Simulation summary

Task: estimate the r2SCAN+U result for Ba3MnFe2O8 [P-3m1].
Answer: magnetic moment per atom 0.00 μB per atom

Task: estimate the DFT (r2SCAN) result for GeSi7 [P-43m].
Answer: magnetic moment per atom 0.00 μB per atom